Calculated properties

| compound | space group | functional | remark | result |
|---|---|---|---|---|
| VNa$_3$O$_3$S | R3c, no. 161 | r2SCAN meta-GGA | - | volume of the conventional unit cell (hexagonal axes) 763.2 Å³; number of atoms in the cell 48 |
| fluorite-type LuH$_2$ | - | GGA-PBE | - | unit cell volume 126.5 Å³; number of formula units Z 4 |
| AlNi$_6$Ca$_2$O$_{14}$ | P2$_1$/m, no. 11 | r2SCAN meta-GGA | - | unit cell volume 532.2 Å³; number of formula units Z 2 |
| Pd$_2$HfSr | P4/mmm, no. 123 | r2SCAN meta-GGA | - | unit-cell volume 86.64 Å³; number of atoms in the cell 4 |
| NaCl | R$\bar{3}$m, no. 166 | SevenNet-0 (machine-learned potential) | - | cell volume V (hexagonal axes, Z = 3) 138.0 Å³ |
| In$_3$Pd$_8$Sb | P$\bar{6}$m2, no. 187 | MACE-MPA-0 (machine-learned potential) | - | unit cell volume (Z = 1) 208.3 Å³; volume per atom 17.36 Å³ |
| ZnCd$_2$O$_3$ | P$\bar{3}$m1, no. 164 | MACE-MPA-0 (machine-learned potential) | - | unit cell volume (Z = 1) 74.36 Å³; volume per atom 12.39 Å³ |
| In$_2$AuLa | I4/mmm, no. 139 | r2SCAN meta-GGA | - | unit-cell volume (Z = 4) 409.1 Å³; volume per atom 25.57 Å³ |
| LaCs$_3$OBr$_4$ | Immm, no. 71 | r2SCAN meta-GGA | - | cell volume V 3817 Å³; number of formula units Z 12 |
| ScPt2Si2 | C2/m | GGA-PBEsol | - | unit-cell volume 162.9 Å³; number of atoms in the cell 10; volume per atom 16.29 Å³ |
| SnMgPb$_2$Se$_4$ | P2/m, no. 10 | GGA-PBEsol | - | unit cell volume (Z = 1) 207.4 Å³ |
| Li$_3$Si | P6$_3$/mmc, no. 194 | r2SCAN meta-GGA | - | unit cell volume (Z = 2) 134.2 Å³ |
| GaTeBr | Pnnm, no. 58 | r2SCAN+rVV10 | - | volume of the conventional unit cell 370.0 Å³; number of atoms in the cell 12; volume per atom 30.83 Å³ |
| BiAlO$_3$ | R$\bar{3}$, no. 148 | PBEsol+D3 | doubtful: it relaxed to a cell whose proportions differ from the given one's by over 8% | volume of the conventional unit cell (hexagonal axes) 392.9 Å³; number of atoms in the cell 30 |
| NbTbO$_4$ | I4$_1$/amd, no. 141 | r2SCAN meta-GGA | - | cell volume V 352.8 Å³; number of formula units Z 4 |
| YScO$_2$ | R$\bar{3}$m, no. 166 | GGA-PBEsol | - | conventional cell volume (hexagonal axes, 12 atoms) 182.9 Å³ |
| PdLi | Cmmm, no. 65 | r2SCAN meta-GGA | - | unit-cell volume 55.16 Å³; number of atoms in the cell 4 |
| ordered Ge$_{0.875}$Si$_{0.125}$ | Amm2, no. 38 | GGA-PBE | - | unit cell volume (16 atoms) 375.6 Å³ |
| ZrOTe | F$\bar{4}$3m, no. 216 | GGA-PBE | - | unit cell volume (Z = 4) 259.7 Å³ |
| Cu$_2$CoGeAs$_3$ | P$\bar{1}$, no. 2 | r2SCAN+rVV10 | - | conventional cell volume 1096 Å³; number of formula units Z 10; volume per atom 15.66 Å³ |
| AuTlBr$_3$ | Cmc2$_1$, no. 36 | r2SCAN+rVV10 | - | unit cell volume 629.4 Å³; number of atoms in the cell 20 |
| GeSi5 | P-3m1 | GGA-PBEsol | - | conventional cell volume (12 atoms) 245.5 Å³ |
| CuZr$_3$ | P4/mmm, no. 123 | PET-OMat-S (machine-learned potential) | - | conventional cell volume (Z = 1) 81.03 Å³; volume per atom 20.26 Å³ |
| GaPt$_6$Sc | P4/mmm, no. 123 | GGA-PBEsol | - | cell volume 120.7 Å³; number of atoms in the cell 8 |